Simulation summary

Calculations on monoclinic violet tungsten oxide (space group P2/m, No. 10) with r2SCAN0 yield a magnetic moment of 1.00 μB/formula unit. Calculations on orthorhombic cesium metaphosphate (space group Pnma, No. 62) with HSE yield a magnetic moment of 0.00 μB/formula unit. Calculations on monoclinic InN₁₁P₆ (space group C2/m, No. 12) with r2SCAN+rVV10 yield a magnetic moment of 0.00 μB/formula unit. With revTPSS, we obtain for Co2PdNi3 (space group P3m1) (remark: another spin order may be lower) a magnetic moment of 5.84 μB/formula unit. With r²SCAN, we obtain for cubic LiNi₄O₈ (space group F4̄3m, No. 216) a magnetic moment of 1.00 μB/formula unit. With r²SCAN, we obtain for CrAu8Ga2 (space group C2/m) a magnetic moment of 4.17 μB/formula unit. With HSE, we obtain for tetragonal Ga₂GeN₄Zn (space group I4̄2m, No. 121) a magnetic moment of 0.00 μB/formula unit. Calculations on orthorhombic Ca₂Cu₃O₅ (space group Cmmm, No. 65) with r²SCAN yield a magnetic moment of 0.00 μB/formula unit. With GGA-PBEsol, we obtain for monoclinic BCo₂Zn (space group C2/m, No. 12) a magnetic moment of 0.00 μB/formula unit. Calculations on Ca2HfO4 (space group Pbam) with r²SCAN yield a magnetic moment of 0.00 μB/formula unit. Calculations on calcite-type iron borate with r²SCAN yield a magnetic moment of 0.00 μB/formula unit. With r²SCAN, we obtain for LaCo6As2 (space group P4/mmm) (remark: another spin order may be lower) a magnetic moment of 11.18 μB/formula unit.